formula  symmetry  functional  result
Y6Cu2Zn3Ag  I4mm  PBEsol  cell volume (Z = 2) 514.2 Å³
Pt7Pb  Fm-3m  PET-OMAD-S (machine-learned potential)  cell volume (32 atoms) 508.7 Å³
Mg2Pd4Cu2B  I4/mmm  r2SCAN  cell volume 248.0 Å³; number of atoms in the cell 18; volume per atom 13.78 Å³
MnPd2  Cmmm  r2SCAN  cell volume (Z = 4) 178.1 Å³
Sc2Si4O11  P-1  rev-vdW-DF2  cell volume (17 atoms) 248.3 Å³
YSCl  Pmmn  r²SCAN+rVV10  cell volume (Z = 2) 158.9 Å³; volume per atom 26.49 Å³
Li4BiSe2I3  P3m1  r²SCAN+D4  cell volume (Z = 2) 585.8 Å³
Hg3F5  I4/mmm  r2SCAN  cell volume (32 atoms) 491.5 Å³
HgSiAsBi  R3m  PBE  cell volume (hexagonal axes) 361.2 Å³; number of formula units Z 3
MAX-phase Cr2AlC  -  LAK  cell volume (8 atoms) 94.80 Å³
In3NbTe4  I-43m  HSE06  cell volume (16 atoms) 565.1 Å³; volume per atom 35.32 Å³
YPb2SbO6  C2/m  r2SCAN  cell volume 286.8 Å³; number of atoms in the cell 20
rock salt TiN  Fm-3m  r2SCAN  cell volume (8 atoms) 75.84 Å³; volume per atom 9.480 Å³
Zn4SeS3  P-43m  PET-MAD-S 1.6 (machine-learned potential)  cell volume (8 atoms) 162.9 Å³; volume per atom 20.36 Å³
ZnTaO3  P-31m  r2SCAN  cell volume (Z = 2) 155.7 Å³
Cs3Sb2Te3  R3  r²SCAN+rVV10  cell volume (hexagonal axes) 2267 Å³; number of atoms in the cell 48